Compound; Symmetry; System; Functional; Result
Cu2CdGeSe2S2; C2, no. 5; Cu on the Cd site; r2SCAN, against HSE06's band edges; "acceptor ionisation energy (EA − EV) 0.06 eV; deepest defect transition level, from the nearer of the VBM and CBM 0.06 eV"
CsLaMgTe2S; Cmc2_1, no. 36; Li-on-Mg substitution; r2SCAN, against HSE06's band edges; "acceptor ionisation energy (EA − EV) 0.80 eV; deepest defect transition level, from the nearer of the VBM and CBM 0.80 eV; E_peak of the acceptor emission 1.48 eV; classical capture barrier 0.84 eV"